Calculations on MgWMo2Se6 (P-1) with r2SCAN+rVV10 yield a conventional cell volume of 407.0 Å³, a number of formula units Z of 2 and a volume per atom of 20.35 Å³.